1. lanthanum scandium indium nitride LaSc2InN4 (space group I4/mmm, no. 139), fixed YSc2InN4 cell: vdW-DF electronic density of states near the Fermi level (within about 0.2 eV) 0.188 states/eV per atom
2. cobalt distannide (space group C2/m, no. 12): r2SCAN meta-GGA single-crystal elastic constant C44 38.3 GPa, single-crystal elastic constant C55 36.1 GPa, single-crystal elastic constant C66 12.4 GPa, single-crystal elastic constant C15 -15.1 GPa, single-crystal elastic constant C25 -0.2 GPa, single-crystal elastic constant C35 -22.6 GPa
3. manganese cobalt gallium germanide Mn4Co8Ga3Ge (space group R-3m, no. 166): r2SCAN meta-GGA V/N 11.4 Å³/atom
4. ordered Mg0.25Zn0.75S0.75Se0.25 (space group Amm2, no. 38), -3% equibiaxial strain in (001), other strain components zero: r2SCAN meta-GGA frequency of the lowest Γ-point optical mode (negative values denote imaginary frequencies) 58.59 cm-1, relative permittivity εr (electronic contribution, averaged over directions) 5.213, mean long-wavelength refractive index 2.283